DFT results

SnHg₃S₄ (space group P4̄3m) | MACE-MPA-0 (machine-learned potential) | cell volume (8 atoms): 232.6 Å³